DFT (r2SCAN) run on In₂Be₂Si₂O₇ in #7 finished: magnetization M = 0.00 μB/atom
DFT (r2SCAN) run on LaAg2Al in P63/mmc finished: ρλ figure of merit along the worst transport axis = 29.5 ×10⁻¹⁶ Ω m²
DFT (r2SCAN) run on Ti₅ZnN₆ in #12 (remark: metallic, and in good metals electrons carry most of the heat) finished: Pugh ratio (K/G) = 1.57, longitudinal speed of sound = 9.58 km s⁻¹, transverse sound velocity = 5.63 km s⁻¹, average speed of sound = 6.24 km s⁻¹, ΘD = 875 K, minimum lattice thermal conductivity = 2.6 W/(m K)
DFT (r2SCAN) run on orthorhombic CuLa₂O₄ finished: magnetization M = 0.00 μB/atom
DFT (r2SCAN) run on TiPt6Cu3 in P21/m finished: 3d-projected electron count per Ti site in the occupied bands = 2.7, occupied Ti 3d band centre relative to EF = -3.10 eV, 5d-projected electron count per Pt site in the occupied bands = 9.0, occupied Pt 5d band centre relative to EF = -3.51 eV, 3d-projected electron count per Cu site in the occupied bands = 9.7, occupied Cu 3d band centre relative to EF = -2.36 eV
DFT (r2SCAN) run on baddeleyite TiO₂, self-localized hole finished: EST = 0.06 eV, Et − Ev = 0.60 eV, energy cost of the lattice distortion = 0.54 eV
DFT (r2SCAN) run on HfNbPt4 in C2/m finished: plasma energy ħω_p = 4.56 eV, RMS Fermi velocity = 6.86 ×10⁵ m/s, electrical resistivity times electron MFP = 17.1 ×10⁻¹⁶ Ω m², minimum plasma frequency = 3.92 eV, ħω_p (max) = 4.84 eV, ρ0λ along the best axis = 14.8 ×10⁻¹⁶ Ω m²
DFT (r2SCAN) run on TaTi₂K₃O₈ in #164 finished: E_above_hull = 52 meV atom⁻¹, cohesive energy Ec = 5.91 eV/atom, D_calc = 4.00 g/cm3, ΔEf with SOC = -2.866 eV/atom
r2SCAN+U run on Fe₄CoZnO₈ in #216, temp. 300 K finished: ω at 50% κph accumulation = 60 1/cm, ω at 90% κph accumulation = 135 1/cm
r2SCAN+U run on FeTiMoO6 in P42nm finished: 2p-projected electron count per O site in the occupied bands = 4.9, normalized first moment of the occupied O 2p projected density of states about the VBM = -3.97 eV
DFT (r2SCAN) run on AuAg₃Ca₂ in #8 finished: average Bader volume of Ca = 14.7 Å^3, average Bader volume of Ag = 25.7 Å^3, average Bader volume of Au = 29.9 Å^3
DFT (r2SCAN) run on CuNaO₂ in #63 finished: D_calc = 3.82 g/cm3, energy relative to competing phases = 9 meV atom⁻¹, cohesive energy Ec = 3.81 eV/atom
r2SCAN with HSE06 band edges run on TiSn3O8 in Immm, Al on Ti's site (remark: further charges may be stable) finished: photoluminescence linewidth at 300 K for recombination of a conduction-band electron with the defect in charge state 0 = 0.63 eV
DFT (r2SCAN) run on WS₂ in #62 finished: E_f = -0.73 eV/atom [measured: WS2 (P63/mmc): formation enthalpy -62 kcal/mol (298 K)]
r2SCAN+rVV10 run on Mn₂CuCrO₄F₄ in #71 finished: average bond length from Cr to its 4 closest atoms = 1.917 Å
r2SCAN+rVV10 run on tetragonal HfSiS(001)/orthorhombic Cu₂ZnSiS₄(010) (remark: this method failed a lab check: work of separation) finished: work of separation per unit area = 0.36 J/m^2
DFT (r2SCAN) run on Ga₃Mn₂ in #83, (210)-oriented surface finished: surface formation energy = 1.13 J/m^2
r2SCAN+rVV10 run on C₂₀H₂₀F₆PS₁₂ in #1 finished: real part ε1 of the complex permittivity for 633 nm light = 3.9, ε2 at 633 nm = 0.09
r2SCAN with HSE06 band edges run on BaSi₆ON₈ in #44, F_O, Δμ at the growth limit of lowest defect ΔHf (remark: further charges may be stable) finished: formation energy with the Fermi level at midgap = 2.27 eV
r2SCAN+rVV10 run on In₇CsS₉ in #59 finished: rms vibrational amplitude of cesium along a single axis at T = 298 K = 0.188 Å, rms vibrational amplitude of indium along a single axis at T = 298 K = 0.122 Å, rms vibrational amplitude of sulfur along a single axis at T = 298 K = 0.121 Å
DFT (r2SCAN) run on Zn₃Ho₂Ca in #123, (111)-oriented surface finished: surface formation energy = 1.10 J/m^2
DFT (r2SCAN) run on Ga₃Cr₄V₂N₃ in #107 finished: bulk modulus B = 137 GPa
DFT (r2SCAN) run on Al₂₀Cr₂Ce in #227 finished: calculated bandgap = 0.00 eV
DFT (r2SCAN) run on Bi₂AgPd₂ in #71 finished: 6p-projected electron count per Bi site in the occupied bands = 3.1, occupied Bi 6p band centre relative to EF = -3.30 eV